r2SCAN with spin-orbit coupling predicts that CsBaRhH$_{6}$ in F$\bar{4}$3m has a r2SCAN VBM valley splitting of 0.000 meV. r2SCAN with spin-orbit coupling predicts that Cd$_{3}$PoSe$_{2}$ in Imm2 has a r2SCAN VBM valley splitting of 0.000 meV. r2SCAN with spin-orbit coupling gives ZnPtTeO6 in P321 a r2SCAN VBM valley splitting of 0.000 meV. r2SCAN with spin-orbit coupling gives Cs$_{4}$PbSe$_{3}$ in Cm a r2SCAN VBM valley splitting of 0.000 meV.